First-principles data

DFT (PBEsol) gives Hf2WAl3 [No. 166] a unit cell volume (hexagonal axes) of 309.7 Å³ and a number of formula units Z of 3.

DFT (PBEsol) predicts that LaGaSe2 [No. 6] has a unit cell volume (4 atoms) of 95.48 Å³.

r2SCAN, at 300 K with vibrations gives rock-salt titanium(IV) carbide a unit cell volume of 81.84 Å³ and a number of formula units Z of 4.

r2SCAN meta-GGA gives TiSn [No. 194] a unit cell volume (4 atoms) of 88.92 Å³ and a volume per atom of 22.23 Å³.

r2SCAN meta-GGA gives In3GaBSb5 [No. 160] a unit cell volume (hexagonal axes, 30 atoms) of 916.4 Å³.

HSE06 hybrid DFT predicts that RaBaPbTeO6 [No. 82] has a unit cell volume (Z = 2) of 328.6 Å³.

r2SCAN meta-GGA gives Zr3Pt3Zn2Ga [No. 38] a unit cell volume of 314.6 Å³ and a number of formula units Z of 2.

r2SCAN meta-GGA predicts that PdAg4Zn15 [No. 123] has a unit cell volume of 291.2 Å³ and a number of atoms in the cell of 20.